Computed values

Task: estimate the r2SCAN+U result for Li5VCl8 (Cmmm).
Answer: computed minimum direct band gap 1.70 eV

Q: What does HSE06+SOC give for SrCaSi (Pnma)?
A: The intrinsic carrier conc. (T = 600 K) is 1.2e+16 per cm³ and the intrinsic carrier conc. (T = 900 K) is 4.5e+17 per cm³.

Q: What does r²SCAN give for CaPdIn₄ (Cmcm)?
A: The plasma energy ħω_p along a is 6.0 eV, the ωp (E ∥ b) is 4.5 eV and the c-axis plasma frequency is 5.1 eV.

Q: What does r²SCAN give for Cr₂CoIr₅ (Amm2)?
A: The mean atomic volume is 13.4 Å^3/atom.

Q: What does r2SCAN+rVV10 give for a random alloy of Bi4Ge0.5Sn0.5Te7 (P-3m1)?
A: The ΔHf is -0.25 eV atom⁻¹.

Task: estimate the r2SCAN+U+rVV10 result for AuTiF₆ (P1̄).
Answer: energy of exfoliation 22.8 meV/Å^2, exfoliation energy per atom 78 meV per atom and ionization potential of the 2D sheet 8.37 eV

Q: What does r²SCAN give for La₂Rh₃CuGe₄ (P4̄m2)?
A: The La 5d partial density of states at the Fermi level per eV per La atom is 0.75, the La 4f partial density of states at the Fermi level per eV per La atom is 0.092, the Rh 4d partial density of states at the Fermi level per eV per Rh atom is 0.65, the Cu 3d partial density of states at the Fermi level per eV per Cu atom is 0.16, the Ge 4s partial density of states at the Fermi level per eV per Ge atom is 0.043 and the Ge 4p partial density of states at the Fermi level per eV per Ge atom is 0.48.

Q: What does r²SCAN give for ordered Cs₀.₅Rb₀.₅H₂N (Pm) (on the lattice of CsKH4N2)?
A: The lowest zone-center optical phonon frequency (negative if imaginary) is 23.24 1/cm, the average electronic part of the relative permittivity is 2.683 and the isotropically averaged refractive index n(λ → ∞) is 1.638.